AuTa2S6 [C2/m] | r²SCAN+rVV10 | tantalum electric field gradient (V_zz) -13.3 ×10²¹ V/m² | asymmetry parameter η of the Ta EFG tensor 0.75 | magnitude of the Ta quadrupole coupling constant 1020 MHz | highest pure quadrupole resonance frequency of tantalum 205 MHz
CsAgTc2O8 [C2/m] | r2SCAN | technetium electric field gradient (V_zz) 2.02 ×10²¹ V/m² | asymmetry parameter η of the Tc EFG tensor 0.56 | magnitude of the Tc quadrupole coupling constant 6.30 MHz | highest pure quadrupole resonance frequency of technetium 1.02 MHz